| formula | symmetry | method | result |
|---|---|---|---|
| WPt | R-3m | DFT-r2SCAN | unit-cell volume (hexagonal axes, Z = 3) 92.52 Å³ |
| CrFeCoSi | F-43m | DFT-PBE | cell volume 176.5 Å³; number of atoms in the cell 16 |
| HOF | P2_12_12_1 | PBEsol+D3(BJ) | volume of the conventional unit cell (Z = 4) 106.7 Å³ |
| IrCu4Al5 | P4/m | DFT-HSE06 | unit cell volume (10 atoms) 132.1 Å³ |
| PbSnCl4 | P4/nmm | r2SCAN+rVV10 | unit cell volume 310.7 Å³; number of atoms in the cell 12; volume per atom 25.90 Å³ |
| BaSc2Si3O10 | P21/m | DFT-r2SCAN | volume of the conventional unit cell 398.1 Å³; number of atoms in the cell 32 |
| WAsS | R-3m | r2SCAN+rVV10 | unit cell volume (hexagonal axes, Z = 6) 333.7 Å³ |
| YScF6 | Fm-3m | DFT-r2SCAN | volume of the unit cell 589.1 Å³; number of atoms in the cell 32 |
| SnPb3 | R3m | DFT-r2SCAN | unit cell volume (hexagonal axes, 24 atoms) 967.6 Å³; volume per atom 40.32 Å³ |
| AlMo5 | Cmmm | EAM (force field) | unit-cell volume (Z = 2) 191.5 Å³ |
| TaVSe5 | I4mm | DFT-PBE | volume of the unit cell (Z = 2) 526.0 Å³ |
| CoAlO3 | R-3 | DFT-HSE06 | cell volume (hexagonal axes) 253.8 Å³; number of formula units Z 6; volume per atom 8.460 Å³ |
| TiRu2Al5 | Cm | HSE12s | unit cell volume (16 atoms) 236.8 Å³ |
| Hf4Nb2ZnB10 | R-3m | DFT-r2SCAN | unit cell volume (hexagonal axes, 51 atoms) 544.2 Å³; volume per atom 10.67 Å³ |
| Mn2Fe2Pd3Ni | F222 | DFT-r2SCAN | unit cell volume 443.1 Å³; number of atoms in the cell 32; volume per atom 13.85 Å³ |
| Sr2Nb2O5N | P4/mmm | DFT-r2SCAN | volume of the conventional unit cell (10 atoms) 131.5 Å³ |